Simulation summary

1. AlLiSiGeO₆ in C2: GGA-PBE unit cell volume 422.1 Å³, number of formula units Z 4
2. SnSi3 in P-4m2: DFT-LDA unit cell volume 90.98 Å³, number of atoms in the cell 4
3. Pd₄Pt₂Ge₂Si in Pm: GGA-PBE unit cell volume (9 atoms) 137.6 Å³
4. MgMnMo2O8 in P2: SevenNet-l3i5 (machine-learned potential) unit cell volume (12 atoms) 140.2 Å³
5. rock-salt GaTe in Fm-3m: r2SCAN meta-GGA unit cell volume (8 atoms) 201.3 Å³, volume per atom 25.16 Å³
6. GaLu3O6 in R3: r2SCAN meta-GGA unit cell volume (hexagonal axes, Z = 3) 374.3 Å³
7. lithium orthotitanate in Cmcm: HSE06 hybrid DFT unit cell volume (36 atoms) 355.0 Å³, volume per atom 9.860 Å³
8. NiHfSi in P4/nmm: HSE06 hybrid DFT unit cell volume (6 atoms) 88.37 Å³, volume per atom 14.73 Å³
9. CuCo₂Nb in I4/mmm: GGA-PBEsol unit cell volume 96.18 Å³, number of atoms in the cell 8
10. ThY in P4/mmm: optB88-vdW unit cell volume (Z = 1) 63.66 Å³, volume per atom 31.83 Å³
11. Zn₄AgBa₅ in P4/mmm: GGA-PBEsol unit cell volume (10 atoms) 318.5 Å³
12. SnHfS₃ in Pnma: GGA-PBE unit cell volume (Z = 4) 507.4 Å³